Calculated properties

At the a learned potential, harmonic, on a structure that the potential relaxed and DFT didn't level, Na2LiB3O6 (C2/c) (element: Li) shows an upper-to-lower edge frequency ratio of the lowest phonon band gap (machine-learning potential, 1 if no gap) of 1.15, a zero-point vibrational energy (ZPVE) from a machine-learning interatomic potential of 101.7 meV/atom, a harmonic lattice entropy at 298 K from ML force field phonons of 199 J/(mol K), a lithium phonon band centre from a machine-learned interatomic potential of 297 1/cm and a √⟨u²⟩ per Cartesian direction for Li at T = 298 K (machine-learned force field) of 0.157 Å. According to PET-MAD, harmonic (on a structure that the potential relaxed and DFT didn't), CaTiTaH6 (I4mm) (element: H) has an upper-to-lower edge frequency ratio of the lowest phonon band gap (machine-learning potential, 1 if no gap) of 3.17, a zero-point vibrational energy (ZPVE) from a machine-learning interatomic potential of 158.0 meV/atom, a harmonic lattice entropy at 298 K from ML force field phonons of 93.6 J/(mol K), a harmonic heat capacity at 298 K by a learned potential of 86.4 J/(mol K), a hydrogen phonon band centre from a machine-learned interatomic potential of 1176 1/cm and a √⟨u²⟩ per Cartesian direction for H at T = 298 K (machine-learned force field) of 0.128 Å. According to PET-MAD, harmonic (on a structure that the potential relaxed and DFT didn't), Ba2BiF (P4/nmm) has an upper-to-lower edge frequency ratio of the lowest phonon band gap (machine-learning potential, 1 if no gap) of 1.34, a zero-point vibrational energy (ZPVE) from a machine-learning interatomic potential of 20.3 meV/atom, a harmonic lattice entropy at 298 K from ML force field phonons of 184.0 J/(mol K) and a harmonic heat capacity at 298 K by a learned potential of 96.8 J/(mol K). According to PET-OMat, harmonic (on a structure that the potential relaxed and DFT didn't), Ni3UO6 (C2/m) has an upper-to-lower edge frequency ratio of the lowest phonon band gap (machine-learning potential, 1 if no gap) of 1, a zero-point vibrational energy (ZPVE) from a machine-learning interatomic potential of 60.0 meV/atom, a harmonic lattice entropy at 298 K from ML force field phonons of 203 J/(mol K) and a harmonic heat capacity at 298 K by a learned potential of 200 J/(mol K). According to a learned potential, harmonic, on a structure that the potential relaxed and DFT didn't, Sc4OSe5 (C2/m) (element: O) has an upper-to-lower edge frequency ratio of the lowest phonon band gap (machine-learning potential, 1 if no gap) of 1.18, a zero-point vibrational energy (ZPVE) from a machine-learning interatomic potential of 36.1 meV/atom, a harmonic lattice entropy at 298 K from ML force field phonons of 322 J/(mol K), an oxygen phonon band centre from a machine-learned interatomic potential of 345 1/cm and a √⟨u²⟩ per Cartesian direction for O at T = 298 K (machine-learned force field) of 0.137 Å. According to PET-OMat, harmonic (on a structure that the potential relaxed and DFT didn't), Hf4ZrTi (P-6m2) has an upper-to-lower edge frequency ratio of the lowest phonon band gap (machine-learning potential, 1 if no gap) of 1, a zero-point vibrational energy (ZPVE) from a machine-learning interatomic potential of 21.0 meV/atom, a harmonic lattice entropy at 298 K from ML force field phonons of 254.4 J/(mol K) and a harmonic heat capacity at 298 K by a learned potential of 145.2 J/(mol K). At the a learned potential, harmonic, on a structure that the potential relaxed and DFT didn't level, LiBF4 (I41/amd) shows an upper-to-lower edge frequency ratio of the lowest phonon band gap (machine-learning potential, 1 if no gap) of 1.19, a zero-point vibrational energy (ZPVE) from a machine-learning interatomic potential of 80.3 meV/atom and a harmonic lattice entropy at 298 K from ML force field phonons of 127.8 J/(mol K). At the a learned potential, harmonic, on a structure that the potential relaxed and DFT didn't level, ordered Rb0.5KLi0.5SO4 (P-3m1) (element: Li) shows an upper-to-lower edge frequency ratio of the lowest phonon band gap (machine-learning potential, 1 if no gap) of 1.44, a zero-point vibrational energy (ZPVE) from a machine-learning interatomic potential of 79.1 meV/atom, a harmonic lattice entropy at 298 K from ML force field phonons of 164.5 J/(mol K) and a lithium phonon band centre from a machine-learned interatomic potential of 198 1/cm.